## tetragonal V3GaN (I4mm)
DFT-r2SCAN results
unit cell volume: 121.8 Å³
number of atoms in the cell: 10
volume per atom: 12.18 Å³

## hexagonal Na3Bi (P6_3/mmc)
DFT-PBEsol results
unit cell volume: 244.1 Å³
number of formula units Z: 2

## orthorhombic ScGaN2 (Pmn2_1)
PET-OMAD-S (machine-learned potential) results
unit cell volume: 101.8 Å³
number of formula units Z: 2

## CuPdVO6 (P-421m)
DFT-r2SCAN results
unit cell volume (18 atoms): 179.6 Å³

## cubic K3Sb
r2SCAN+rVV10 results
unit cell volume (16 atoms): 589.0 Å³

## rhombohedral KLiTaNbO6 (R3)
DFT-PBEsol results
unit cell volume (hexagonal axes): 372.9 Å³
number of atoms in the cell: 30

## hexagonal NbTiAlC (P6_3mc)
DFT-PBEsol results
unit cell volume: 111.2 Å³
number of atoms in the cell: 8

## trigonal CdHgSeTe (P3m1)
PET-OMat-S (machine-learned potential) results
unit cell volume: 134.2 Å³
number of atoms in the cell: 4
volume per atom: 33.56 Å³

## cubic Cu3IrAl8 (Pm-3m)
DFT-PBEsol results
unit cell volume (Z = 1): 192.1 Å³

## hexagonal SrNi3Si2 (P6/mmm)
vdW-DF2 results
unit cell volume: 97.58 Å³
number of atoms in the cell: 6
volume per atom: 16.26 Å³

## monoclinic Sc2InGaN4 (P2/m)
DFT-PBEsol results
unit cell volume: 88.82 Å³
number of atoms in the cell: 8

## triclinic Al2TeSBr2 (P-1)
rVV10 results
unit cell volume: 355.8 Å³
number of formula units Z: 2